[r2SCAN+rVV10] MgCd4S5 [I-4]: density = 4.31 g/cm³, energy above competing phases = 13 meV/atom, cohesive energy = 3.20 eV/atom
[r²SCAN] amorphous Fe69Nb18B13 (remark: a learned potential made the glass): density = 7.750 g/cm³, mean coordination = 12.29, mean bond length = 2.586 Å, formation energy = 0.066 eV/atom
[r²SCAN] CuScW₂O₈ [No. 13]: density = 7.42 g/cm³, energy above competing phases = 8 meV/atom, cohesive energy = 6.30 eV/atom
[r²SCAN] Fe₂Co [No. 12]: density = 8.22 g/cm³, energy above competing phases = 0 meV/atom, cohesive energy = 4.85 eV/atom, states at Fermi level = 0.31 per eV per atom
[r2SCAN+rVV10] Ge4Se9 [Pca21]: density = 4.38 g/cm³, energy above competing phases = 6 meV/atom, cohesive energy = 3.39 eV/atom
[r²SCAN] K₂PbSb₂ [No. 72]: density = 4.186 g/cm³, mean distance to the nearest neighbour = 3.194 Å, lattice constant a = 7.577 Å, lattice constant b = 14.48 Å, lattice constant c = 7.648 Å, mean distance from the K site to its 8 nearest neighbours = 3.793 Å
[a learned potential] amorphous Al₀.₅₁Si₀.₄₉OxNy (N/(N+O) = 0.39): density = 2.829 g/cm³, number density = 84.244 atoms/nm³, mean coordination of the cations = 4.140
[r²SCAN] Cu₂InAlO₄ [No. 164]: density = 5.88 g/cm³, energy above competing phases = 121 meV/atom, cohesive energy = 4.84 eV/atom
[r²SCAN] amorphous Mo₁₁Nb₁₃Ni₁₄W₆₂ (remark: a learned potential made the glass; some cells are partly ordered): density = 15.2 g/cm³
[r²SCAN] Ca₂ZnAl₂GeSi₂ [No. 156]: density = 3.19 g/cm³, energy above competing phases = 22 meV/atom, cohesive energy = 3.69 eV/atom, states at Fermi level = 0.13 per eV per atom
[r²SCAN] Y₁₁Ta₅O₂₈ [No. 12]: density = 6.81 g/cm³
[r²SCAN] γ′-tetracobalt nitride: density = 8.16 g/cm³
[r2SCAN+rVV10] Cd₈Zn₂₃PtTe₃₂ [No. 111], NSP calculation: density = 5.86 g/cm³, cohesive energy = 2.60 eV/atom, states at Fermi level = 0.255 per eV per atom
[r²SCAN] alpha-molybdenum disilicide: density = 6.30 g/cm³, energy above competing phases = -147 meV/atom, cohesive energy = 5.45 eV/atom, states at Fermi level = 0.07 per eV per atom [expt.: density = 6310 kg/m³ (294 K)]
[r²SCAN] PtAu7 [Fm-3m]: density = 19.00 g/cm³, energy above competing phases = 4 meV/atom, cohesive energy = 3.70 eV/atom, states at Fermi level = 0.26 per eV per atom
[r²SCAN] Li4Sr3Si2N6 [C2/m]: density = 3.91 g/cm³, energy above competing phases = -17 meV/atom, cohesive energy = 4.39 eV/atom
[GGA-PBEsol] Cr₂Pt₃ [No. 139]: density = 16.95 g/cm³, mean distance to the nearest neighbour = 2.592 Å, lattice constant a = 2.660 Å, lattice constant c = 19.09 Å, mean distance from the Cr site to its 12 nearest neighbours = 2.637 Å
[r²SCAN] La₂Rh [No. 62]: density = 6.41 g/cm³, energy above competing phases = 22 meV/atom, cohesive energy = 5.03 eV/atom, states at Fermi level = 0.79 per eV per atom
[HSE] LuWB₄ [No. 65]: density = 10.85 g/cm³, energy above competing phases = 9 meV/atom
[r2SCAN+rVV10] As2S9 [R-3c]: density = 2.30 g/cm³, cohesive energy = 3.09 eV/atom
[r²SCAN] ZrInSn [No. 63]: density = 7.91 g/cm³, energy above competing phases = 6 meV/atom, cohesive energy = 4.18 eV/atom, states at Fermi level = 0.46 per eV per atom
[r2SCAN+rVV10] CdC₆H₆O₆N₂·5H₂O [No. 15]: density = 2.18 g/cm³, energy above competing phases = 83 meV/atom, cohesive energy = 4.37 eV/atom
[r2SCAN+rVV10] Pd₂SnRuTe₆ [No. 11]: density = 8.10 g/cm³, energy above competing phases = 31 meV/atom, cohesive energy = 3.76 eV/atom, states at Fermi level = 0.31 per eV per atom
[r²SCAN] RuCu₃Si₃ [No. 2]: density = 6.93 g/cm³, energy above competing phases = 98 meV/atom, cohesive energy = 4.76 eV/atom, states at Fermi level = 0.22 per eV per atom